- Bi2Se2S (space group R-3m): r2SCAN+rVV10 elastic constant C11 90.4 GPa, elastic constant C12 24.8 GPa, elastic constant C13 18.9 GPa, elastic constant C33 35.6 GPa, elastic constant C44 17.0 GPa, elastic constant C14 -8.8 GPa
- SnH (space group R-3m): LDA cell volume per atom 17.8 Å³ per atom
- MnCoGa2 (space group P4/mmm), (100) surface, ending in 2 Ga over MnCo and, on the other side, ending in MnCo over 2 Ga: r2SCAN mean surface energy γ 1.83 J/m2, azimuthally averaged mean surface stress (tensile > 0) 1.5 N/m
- AlNiFeHf (space group F-43m, #216): r2SCAN plasma energy 3.66 eV, square root of the mean-square Fermi velocity 4.11 ×10⁵ m/s, electrical resistivity times electron MFP 15.5 ×10⁻¹⁶ Ω m²